orthorhombic GeSe by vdW-DF-cx -> E_form -0.2 eV atom⁻¹; vs expt.: formation enthalpy = -50.3 kJ/mol, or -0.26066 eV/atom (298.15 K)
Rb3Fe2O6 in Pm by r2SCAN+U -> E_form -1.4 eV atom⁻¹
ordered Hf0.75Ti0.25C in Pm-3m by DFT (PBEsol) -> E_form -1.0 eV atom⁻¹
BaAlBO4 in P3c1 by DFT (r2SCAN) -> E_form -3.1 eV atom⁻¹
KNbCl6 in P-4n2 by r2SCAN+rVV10 -> E_form -1.8 eV atom⁻¹
CsAsF6 in P4_2/mmc by DFT (PBE) -> E_form -2.4 eV atom⁻¹
Pd2PtH2 in P-3m1 by DFT (r2SCAN) -> E_form -0.1 eV atom⁻¹
Ca3TeO6 in P2_1/c by DFT (PBEsol) -> E_form -2.5 eV atom⁻¹
NaBH4 in P6_3mc by DFT (r2SCAN) -> E_form -0.4 eV atom⁻¹; vs expt.: NaBH4 (Fm-3m): formation enthalpy = -45.63 kcal/mol (298 K)
ZnGeO3 ilmenite by DFT (PBEsol) -> E_form -1.6 eV atom⁻¹
ZnInGaSe4 in I-4 by DFT (PBEsol) -> E_form -0.6 eV atom⁻¹
LuBSe3 in R-3c by DFT (PBEsol) -> E_form -0.8 eV atom⁻¹
Cs2(N3)Cl in P4/mmm by DFT (r2SCAN) -> E_form -0.9 eV atom⁻¹
tetragonal BaMoO4 by hybrid DFT (HSE06) -> E_form -2.6 eV atom⁻¹; vs expt.: formation enthalpy = -373.8 kcal/mol (298 K)
(H3O)2Sr(SO4)2 in C2 by r2SCAN+rVV10 -> E_form -1.6 eV atom⁻¹
Fe(OH)3 in R3c by DFT (r2SCAN) -> E_form -1.2 eV atom⁻¹; vs expt.: Fe(OH)3 (phase not stated): formation enthalpy = -1.219 eV/atom (298.15 K)